We ran DFT-PBEsol on MgSrS₄ (space group I222) and found that its unit cell volume (12 atoms) is 254.1 Å³.
We ran r2SCAN+rVV10 on Sc₄AsTe₃ (space group Cmmm) and found that its unit cell volume is 384.2 Å³ and its number of atoms in the cell is 16.
We ran MACE-MPA-0 (machine-learned potential) on Ru₄Mn (space group R3̄m) and found that its unit cell volume (hexagonal axes, Z = 3) is 203.6 Å³.
We ran DFT-PBEsol on SnCd₃Zn₃Ge₅As₁₂ (space group P1) and found that its unit cell volume is 578.6 Å³ and its number of atoms in the cell is 24.
We ran SevenNet-0 (machine-learned potential) on Zn₂RbBO₃F₂ (space group R32) (remark: doubtful: it relaxed to a cell whose proportions differ from the given one's by over 8%) and found that its unit cell volume (hexagonal axes) is 489.4 Å³ and its number of atoms in the cell is 27.
When rock-salt GaTe (space group Fm3̄m) is calculated with DFT (LDA), the unit cell volume (8 atoms) is 193.0 Å³.
When MgZrCoPt (space group F-43m) is calculated with DFT-r2SCAN, the unit cell volume (Z = 4) is 261.1 Å³ and the volume per atom is 16.32 Å³.
When Cd₃BeS₄ (space group P4̄3m) is calculated with PBEsol+D3(BJ), the unit cell volume is 168.6 Å³ and the number of formula units Z is 1.
When Ga2Ge2O7 (space group P-1) is calculated with DFT-r2SCAN, the unit cell volume (22 atoms) is 210.8 Å³.
We ran DFT (LDA) on tetragonal TiSrO₃ and found that its unit cell volume (20 atoms) is 230.1 Å³ and its volume per atom is 11.50 Å³.
When Lu3Pb7 (space group Cmmm) is calculated with DFT-PBEsol, the unit cell volume is 536.9 Å³ and the number of formula units Z is 2.
When Ti₅HfC₃N₃ (space group P4mm) is calculated with DFT-PBEsol, the unit cell volume is 120.3 Å³ and the number of atoms in the cell is 12.
We ran r2SCAN+rVV10 on Si₃As₂PCl₃ (space group P31m) and found that its unit cell volume (9 atoms) is 215.0 Å³.
When Sn₂Pb₃Se₄Te (space group R3m) is calculated with optB88-vdW, the unit cell volume (hexagonal axes, Z = 3) is 898.7 Å³.
We ran PET-MAD-S 1.6 (machine-learned potential) on AgCoY₂Sb₂ (space group R3m) and found that its unit cell volume (hexagonal axes, Z = 3) is 416.7 Å³.
When ordered Hf₀.₂₅Zr₁.₇₅N₂O (space group Imm2) is calculated with MACE-MPA-0+D3(BJ) (machine-learned potential), the unit cell volume (40 atoms) is 715.3 Å³.
We ran r2SCAN0 on BaLi₂SiS₄ (space group I4̄2m) and found that its unit cell volume (Z = 2) is 349.6 Å³ and its volume per atom is 21.85 Å³.
When Ru2Al3Ga (space group C2) is calculated with PET-OMat-S (machine-learned potential), the unit cell volume is 169.7 Å³ and the number of formula units Z is 2.
We ran BEEF-vdW on Ni₄CoMn (space group Pmm2) and found that its unit cell volume (Z = 1) is 68.71 Å³.
We ran SevenNet-l3i5 (machine-learned potential) on Co7CuN2 (space group P4/mmm) and found that its unit cell volume is 102.8 Å³ and its number of atoms in the cell is 10.
When Al5N2As3 (space group R3m) is calculated with DFT-r2SCAN, the unit cell volume (hexagonal axes) is 521.7 Å³ and the number of formula units Z is 3.
We ran r2SCAN+rVV10 on Al₈Cr (space group I4/mmm) and found that its unit cell volume is 279.3 Å³ and its number of formula units Z is 2.
We ran DFT-r2SCAN on Rb2TiO3 (space group P-1) and found that its unit cell volume is 483.8 Å³ and its number of atoms in the cell is 24.
We ran DFT-PBE on BiFeO3 (space group R3m) and found that its unit cell volume (hexagonal axes) is 199.5 Å³ and its number of atoms in the cell is 15.